DFT results

Sr₅La₅CuNi₄O₂₀ (space group P1, #1)
functional: r2SCAN+U
formation energy: -2.64 eV/atom